First-principles data

## tetragonal O6Sn2Zr (P42/mnm)
r2SCAN, at 300 K with vibrations results
volume at 300 K with vibrations by r2SCAN: 12.47 Å³ per atom

## hexagonal GeMnZr (P-62m)
r2SCAN, at 300 K with vibrations results
volume at 300 K with vibrations by r2SCAN: 17.33 Å³ per atom